Simulation summary

Compound  Space group  Theory  Result
C12H24CuN10O8  P-1, no. 2  r2SCAN+rVV10  magnetisation μ0M 0.024 T
EuYb2SbI3  P4/mmm, no. 123  r2SCAN+rVV10  magnetisation μ0M 0.32 T; spin polarisation P(EF) 61 %
TlPbCo2Cl8  R-3  r2SCAN+U+rVV10  magnetisation μ0M 0.25 T; spin polarisation P(EF) 5 %
Sr11Re4O24 (strontium rhenium oxide)  I41/a, no. 88  r2SCAN meta-GGA  magnetisation μ0M 0.042 T
AgCuSbO4  Imma, no. 74  r2SCAN+U  magnetisation μ0M 0.13 T
Fe-Pt compound Fe7Pt6  R-3m, no. 166  r2SCAN meta-GGA  magnetisation μ0M 1.47 T; spin polarisation P(EF) -53 %
Cr-Mn-Ir compound CrMn2Ir5  Pbam, no. 55  r2SCAN meta-GGA  magnetisation μ0M 0.24 T; spin polarisation P(EF) 39 %
Rb4Ce3PuS8 (rubidium cerium plutonium sulfide)  R-3m, no. 166  r2SCAN+rVV10  magnetisation μ0M 0.20 T
CrAsSe  Pca21, no. 29  r2SCAN meta-GGA  magnetisation μ0M 0.61 T
Tl3VCl6  P21/c  r2SCAN+U+rVV10  magnetisation μ0M 0.083 T
EuCuTeF  P4/nmm, no. 129  r2SCAN meta-GGA  magnetisation μ0M 1.01 T
K4Sc3UTe8 (potassium scandium uranium telluride)  R-3m, no. 166  r2SCAN+rVV10  magnetisation μ0M 0.066 T